{"formula": "Cd5Mg2Te7", "sg": "R3m", "case": "uniaxially strained by -0.8% along [0001]", "xc": "PBEsol", "reciprocal of the direction-averaged inverse hole effective mass [m₀]": 0.218, "E_strain [meV atom⁻¹]": 0.336, "uniaxial stress σ (positive in tension) [GPa]": -0.378}
{"formula": "C14H10", "sg": "P2_1", "case": "at 2 GPa", "xc": "r2SCAN+D3(BJ)", "reciprocal of the direction-averaged inverse hole effective mass [m₀]": 1.698}
{"formula": "SrCuInS3", "sg": "P2_1/m", "xc": "TASK", "remark": "doubtful", "reciprocal of the direction-averaged inverse hole effective mass [m₀]": 1.466}
{"formula": "Ag2ZnSiSe2Te2", "sg": "C2", "case": "+2% uniaxial strain along [100], other dimensions held", "xc": "PBEsol", "remark": "doubtful: the gap is so narrow that the bands may be inverted", "reciprocal of the direction-averaged inverse hole effective mass [m₀]": 0.331}
{"formula": "Cs3RbAu2As2", "sg": "Pm", "xc": "PBEsol", "reciprocal of the direction-averaged inverse hole effective mass [m₀]": 1.031, "arithmetic mean of the Voigt and Reuss shear moduli [GPa]": 6.71, "Young's modulus E in the Hill approximation [GPa]": 17.91, "isotropic Poisson ratio (VRH)": 0.334, "longitudinal wave velocity of the polycrystalline aggregate [km s⁻¹]": 2.082}
{"formula": "ScN", "sg": "P42/mnm", "xc": "GAM", "reciprocal of the direction-averaged inverse hole effective mass [m₀]": 2.060, "median optical transition energy [eV]": 5.442}
{"formula": "HfSiO4", "sg": "I41/amd", "case": "+1% uniaxial strain along [001]", "xc": "GLLB-SC", "reciprocal of the direction-averaged inverse hole effective mass [m₀]": 3.009}
{"formula": "Ca4SbTe2Cl", "sg": "I4/mmm", "xc": "LDA", "reciprocal of the direction-averaged inverse hole effective mass [m₀]": 0.448}
{"formula": "Ga3P2As", "sg": "I-4m2", "xc": "r2SCAN", "reciprocal of the direction-averaged inverse hole effective mass [m₀]": 0.194}
{"formula": "W2MoSe6", "sg": "P-6m2", "case": "at 2 GPa", "xc": "GFN1-xTB (tight binding)", "reciprocal of the direction-averaged inverse hole effective mass [m₀]": 0.625}
{"formula": "CH3N3O2S", "sg": "P-1", "xc": "r2SCAN+D3(BJ)-ATM", "remark": "doubtful", "reciprocal of the direction-averaged inverse hole effective mass [m₀]": 4.633}
{"formula": "YTaN2O", "sg": "Pmc21", "case": "at 5 GPa", "xc": "r2SCAN", "reciprocal of the direction-averaged inverse hole effective mass [m₀]": 1.139}